monoclinic CrRh<sub>3</sub>Ir<sub>2</sub> (P2<sub>1</sub>/m)
functional: DFT-r2SCAN
energy above hull: 39 meV/atom
cohesive energy: 5.78 eV/atom
states at Fermi level: 0.94 per eV per atom
unenhanced Sommerfeld coefficient: 13.32 mJ/(mol K²)
density: 15 g/cm³
formation energy with spin-orbit coupling: -0.113 eV/atom

trigonal V<sub>2</sub>MoO<sub>6</sub> (P-31m)
functional: PBEsol+DMFT
electronic heat capacity coefficient γ: 79.506 mJ/(mol K²)

hexagonal Na<sub>3</sub>Li<sub>2</sub>Cu<sub>3</sub>Ti<sub>4</sub>O<sub>12</sub> (P-62m)
functional: a learned potential, harmonic, on a structure that the potential relaxed and DFT didn't
ratio of the lowest phonon gap's upper edge to its lower (1 if there is no gap) by a learned potential: 1
zero-point energy by a learned potential: 65.7 meV per atom
vibrational entropy at 298 K by a learned potential: 463 J/(mol K)

trigonal Sc<sub>3</sub>Mg<sub>2</sub>Pd<sub>4</sub> (P-3m1)
functional: DFT-r2SCAN
energy above hull: 71 meV/atom
cohesive energy: 4.26 eV/atom
states at Fermi level: 0.78 per eV per atom
unenhanced Sommerfeld coefficient: 16.47 mJ/(mol K²)
density: 6.34 g/cm³

tetragonal CrPt<sub>9</sub>Ga<sub>2</sub> (P4/mmm)
functional: DFT-r2SCAN
energy above hull: 20 meV/atom
cohesive energy: 5.44 eV/atom
states at Fermi level: 0.97 per eV per atom
unenhanced Sommerfeld coefficient: 27.5 mJ/(mol K²)
density: 18.09 g/cm³
formation energy with spin-orbit coupling: -0.388 eV/atom

monoclinic Ca<sub>2</sub>Ni<sub>2</sub>Zn (C2/c)
functional: DFT-r2SCAN
energy above hull: 6 meV/atom
cohesive energy: 3.18 eV/atom
states at Fermi level: 0.47 per eV per atom
unenhanced Sommerfeld coefficient: 5.50 mJ/(mol K²)
density: 4.59 g/cm³

hexagonal niobium monoselenide (NbSe) (P-6m2)
functional: PBEsol+DMFT
electronic heat capacity coefficient γ: 4.338 mJ/(mol K²)

tetragonal Ba<sub>2</sub>V<sub>5</sub>O<sub>9</sub> (P4/mmm)
functional: r2SCAN+U
energy above hull: 106 meV/atom
states at Fermi level: 0.10 per eV per atom
unenhanced Sommerfeld coefficient: 3.7 mJ/(mol K²)
density: 5.88 g/cm³